Boltzmann equation in r2SCAN+U run on Mg2Co3O8 (space group P-1) finished: coherence fraction κ_C/κ_L at 300 K (r2SCAN+U, BTE) = 2.00 %, mode-averaged phonon linewidth normalized by frequency at 300 K in r2SCAN with a Hubbard U correction = 1.0 %
Boltzmann equation in r2SCAN+U run on MgNiSi2O6 (space group C2/c) finished: coherence fraction κ_C/κ_L at 300 K (r2SCAN+U, BTE) = 4.00 %, average frequency-normalised phonon broadening at 300 K from r2SCAN+U Boltzmann transport calculations = 1.00 %